DFT results

At the r2SCAN+rVV10 level, cubic TiC shows a unit cell volume of 80.64 Å³ and a number of atoms in the cell of 8.
At the PBEsol+U level, ordered Sn0.5Si0.5O2 [No. 216] shows a cell volume V (24 atoms) of 536.8 Å³.
At the r2SCAN+rVV10 level, Hg3AsTeBr [No. 143] shows a unit cell volume of 191.5 Å³ and a number of formula units Z of 1.
According to DFT-r2SCAN, K4IBrCl2F4 [No. 38] has a unit cell volume (24 atoms) of 576.8 Å³.
According to DFT-HSE06, UCuC2 [No. 129] (remark: doubtful) has a unit cell volume of 94.19 Å³ and a number of formula units Z of 2.
According to DFT-PBEsol, Sc4S3O4 [No. 38] has a cell volume V (22 atoms) of 303.6 Å³ and a volume per atom of 13.80 Å³.
At the DFT-PBEsol level, MoTaSi2 [No. 166] shows a unit cell volume (hexagonal axes) of 191.6 Å³ and a number of atoms in the cell of 12.
According to DFT-r2SCAN, MnFeIr2 [No. 139] has a unit cell volume of 108.6 Å³, a number of formula units Z of 2 and a volume per atom of 13.57 Å³.
According to SCAN+rVV10, MgMnTeSe [No. 25] has a unit cell volume (Z = 1) of 114.8 Å³.
According to MACE-MPA-0+D3(BJ) (machine-learned potential), massicot (PbO) has a conventional cell volume of 155.1 Å³ and a number of formula units Z of 4.
According to DFT-PBEsol, LaBiO2Br2 [No. 99] has a volume of the unit cell (Z = 1) of 123.3 Å³ and a volume per atom of 20.55 Å³.
At the MACE-MPA-0 (machine-learned potential) level, post-perovskite MgGeO3 [No. 63] shows a cell volume (20 atoms) of 188.4 Å³.